Computed values

r²SCAN gives Ca4ScZn5 (P4/mmm, tetragonal) a nearest-neighbour spacing d(Zn–Zn) of 2.86 angstrom, a minimum Sc–Zn interatomic distance of 2.90 angstrom and a minimum Ca–Zn interatomic distance of 3.13 angstrom.

r²SCAN predicts that Ni2P3V4 (Amm2, orthorhombic) has a minimum Ni–P interatomic distance of 2.24 angstrom and a minimum V–P interatomic distance of 2.35 angstrom.